Simulation summary

When La$_{2}$RuCuN (space group P4/mmm) is calculated with DFT (r2SCAN), the E$_{f}$ is -0.61 eV per atom.

When Ni$_{2}$AuAg (space group Fm-3m) is calculated with AM05, the E$_{f}$ is 0.17 eV per atom.

When Ca3CdS4 (space group P4/mmm) is calculated with DFT (r2SCAN), the E$_{f}$ is -2.01 eV per atom.

When CaAuZn2Sn (space group I4mm) is calculated with SevenNet-l3i5 (machine-learned potential), the E$_{f}$ is -0.42 eV per atom.

When stannite Cu$_{2}$CdSnS$_{4}$ is calculated with hybrid DFT (HSE06), the E$_{f}$ is -0.55 eV per atom.

When Cs6Cr2O7 (space group P21/c) is calculated with r2SCAN+U, the E$_{f}$ is -1.89 eV per atom.

We ran DFT (r2SCAN) on Al$_{2}$(PO$_{4}$)(OH)$_{3}$ (space group C2/m) and found that its E$_{f}$ is -2.35 eV per atom.

When K2BaBr6 (space group P-1) is calculated with r2SCAN+rVV10, the E$_{f}$ is -1.71 eV per atom.

We ran r2SCAN+U on AgPS (space group Pnma) and found that its E$_{f}$ is -0.16 eV per atom.

We ran MS2 on Ba$_{2}$Cu$_{2}$SSe$_{2}$ (space group C2/m) (remark: doubtful: it includes the strain energy of another functional's geometry) and found that its E$_{f}$ is -1.24 eV per atom.

We ran DFT (r2SCAN) on Al6Am4O12Se (space group I-43m) and found that its E$_{f}$ is -3.08 eV per atom.

When GdCuOTe (space group P4/nmm) is calculated with DFT (r2SCAN), the E$_{f}$ is -1.99 eV per atom.

We ran DFT (r2SCAN) on CrMnIr$_{6}$ (space group P-6m2) and found that its E$_{f}$ is -0.20 eV per atom.

We ran B3LYP on alpha-Nb$_{2}$C (space group Pnma) and found that its E$_{f}$ is -0.59 eV per atom. When Nb2C (β, hexagonal) is measured, the formation enthalpy is -195.1 kJ/mol (298 K).

We ran r2SCAN+rVV10 on K3CeBi2Te6 (space group C2/m, monoclinic) and found that its E$_{f}$ is -1.04 eV per atom.

When SiTe (space group C2/m) is calculated with r2SCAN+rVV10, the E$_{f}$ is 0.04 eV per atom.

When MnFe2PtB2 (space group I41md) is calculated with DFT (r2SCAN), the E$_{f}$ is -0.30 eV per atom.

When Na$_{2}$HgPtI$_{6}$ (space group P1) is calculated with r2SCAN+rVV10, the E$_{f}$ is -0.67 eV per atom.

We ran DFT (r2SCAN) on Hf$_{6}$MoAl (space group I4/mmm) and found that its E$_{f}$ is -0.12 eV per atom.

We ran DFT (r2SCAN) on Ba$_{2}$MgSe$_{2}$I$_{2}$ (space group I4/mmm) and found that its E$_{f}$ is -2.05 eV per atom.

We ran DFT (r2SCAN) on ZrTi$_{2}$Pt$_{3}$Si$_{3}$ (space group P3m1) and found that its E$_{f}$ is -1.08 eV per atom.

We ran DFT (r2SCAN) on Ni$_{2}$WAl (space group P-1) and found that its E$_{f}$ is -0.30 eV per atom.

When MgNi4Ag (space group F-43m) is calculated with DFT (r2SCAN), the E$_{f}$ is -0.01 eV per atom.

We ran DFT (r2SCAN) on Ba$_{2}$TaO$_{5}$ (space group P-1) and found that its E$_{f}$ is -3.02 eV per atom.